DFT results

formula; symmetry; case; method; remark; result
K2Mg(CO3)2·4H2O; P21/c; electrons; r2SCAN+SOC; -; "maximum power factor per unit relaxation time (PF/τ) at 300 K 3.2 ×10¹⁰ W/(m K² s); maximum power factor per unit relaxation time (PF/τ) at 600 K 9.0 ×10¹⁰ W/(m K² s); maximum power factor per unit relaxation time (PF/τ) at 900 K 15 ×10¹⁰ W/(m K² s)"
tetragonal silver mercury indium telluride (Ag3Hg2In3Te8); P-4, #81; mobile electrons; HSE06+SOC; -; "maximum power factor divided by relaxation time at 300 K with a Seebeck coefficient magnitude of at least 100 μV/K 0.86 ×10¹⁰ W/(m K² s); maximum power factor divided by relaxation time at 600 K with a Seebeck coefficient magnitude of at least 100 μV/K 2.4 ×10¹⁰ W/(m K² s); maximum power factor divided by relaxation time at 900 K with a Seebeck coefficient magnitude of at least 100 μV/K 5.9 ×10¹⁰ W/(m K² s)"
triclinic Na2Pd(SeO4)2; P-1, #2; hole transport; r2SCAN+SOC; The holes are so heavy that they may hop rather than move in bands, which the calculation assumes; "maximum power factor per unit relaxation time (PF/τ) at 300 K 3.0 ×10¹⁰ W/(m K² s); maximum power factor per unit relaxation time (PF/τ) at 600 K 1.9 ×10¹⁰ W/(m K² s); maximum power factor per unit relaxation time (PF/τ) at 900 K 1.6 ×10¹⁰ W/(m K² s)"
MgTiF6; R-3; electrons; r2SCAN+SOC; The electrons are so heavy that they may hop rather than move in bands, which the calculation assumes; "maximum power factor per unit relaxation time (PF/τ) at 300 K 7.6 ×10¹⁰ W/(m K² s); maximum power factor per unit relaxation time (PF/τ) at 600 K 5.3 ×10¹⁰ W/(m K² s); maximum power factor per unit relaxation time (PF/τ) at 900 K 3.9 ×10¹⁰ W/(m K² s)"
orthorhombic AgZnPS4; Pna21, #33; hole transport; r2SCAN+SOC; -; "maximum power factor per unit relaxation time (PF/τ) at 300 K 9.5 ×10¹⁰ W/(m K² s); maximum power factor per unit relaxation time (PF/τ) at 600 K 16 ×10¹⁰ W/(m K² s); maximum power factor per unit relaxation time (PF/τ) at 900 K 20 ×10¹⁰ W/(m K² s)"
M-type LuTaO4; -; mobile electrons; HSE06+SOC; -; "maximum power factor per unit relaxation time (PF/τ) at 300 K 15 ×10¹⁰ W/(m K² s); maximum power factor per unit relaxation time (PF/τ) at 600 K 28 ×10¹⁰ W/(m K² s); maximum power factor per unit relaxation time (PF/τ) at 900 K 34 ×10¹⁰ W/(m K² s)"
orthorhombic ZnAlON; Pca21, #29; hole transport; HSE06+SOC; -; "maximum power factor per unit relaxation time (PF/τ) at 300 K 18 ×10¹⁰ W/(m K² s); maximum power factor per unit relaxation time (PF/τ) at 600 K 36 ×10¹⁰ W/(m K² s); maximum power factor per unit relaxation time (PF/τ) at 900 K 49 ×10¹⁰ W/(m K² s)"
tetragonal mercury beryllium telluride (Hg3BeTe4); I-42m, #121; mobile electrons; r2SCAN+SOC; The undoped crystal's own electrons and holes change the coefficient by 10 μV/K or more up to 10¹⁸ per cm³ at 600 K and up to 10¹⁸ at 900 K, and the second set's often at heavier doping and lower temperature too. Those values hang on the gap, and on giving electrons and holes the same relaxation time. r2SCAN usually makes a gap too narrow. HSE06 gives these bands a gap of 0.60 eV; maximum power factor divided by relaxation time at 600 K with a Seebeck coefficient magnitude of at least 100 μV/K 2.0 ×10¹⁰ W/(m K² s)
rhombohedral potassium scandium oxide (KScO2); R-3m, #166; mobile electrons; r2SCAN+SOC; -; "maximum power factor per unit relaxation time (PF/τ) at 300 K 13 ×10¹⁰ W/(m K² s); maximum power factor per unit relaxation time (PF/τ) at 600 K 35 ×10¹⁰ W/(m K² s); maximum power factor per unit relaxation time (PF/τ) at 900 K 61 ×10¹⁰ W/(m K² s)"
monoclinic Cu2B2Se3S; C2, #5; mobile electrons; r2SCAN+SOC; -; "maximum power factor divided by relaxation time at 300 K with a Seebeck coefficient magnitude of at least 100 μV/K 4.4 ×10¹⁰ W/(m K² s); maximum power factor divided by relaxation time at 600 K with a Seebeck coefficient magnitude of at least 100 μV/K 25 ×10¹⁰ W/(m K² s)"
orthorhombic zinc beryllium telluride (ZnBeTe2); Pmn21, #31; mobile electrons; r2SCAN+SOC; -; maximum power factor divided by relaxation time at 300 K with a Seebeck coefficient magnitude of at least 100 μV/K 10 ×10¹⁰ W/(m K² s)
hexagonal barium copper phosphide (BaCuP); P63/mmc, #194; mobile electrons; r2SCAN+SOC; The undoped crystal's own electrons and holes change the coefficient by 10 μV/K or more up to 10²⁰ per cm³ at 300 K, up to 10²¹ at 600 K and up to 10²¹ at 900 K, and the second set's often at heavier doping and lower temperature too. Those values, of which some even have their sign reversed, hang on the overlap, and on giving electrons and holes the same relaxation time. r2SCAN can close a real gap. HSE06 gives these bands no gap; "maximum power factor per unit relaxation time (PF/τ) at 300 K 1.8 ×10¹⁰ W/(m K² s); maximum power factor per unit relaxation time (PF/τ) at 600 K 6.2 ×10¹⁰ W/(m K² s); maximum power factor per unit relaxation time (PF/τ) at 900 K 11 ×10¹⁰ W/(m K² s)"